Computed values

At the HISS level, zirconium diantimonide (ZrSb2) (space group P4/nmm, tetragonal) shows a calculated band gap of 0.00 eV.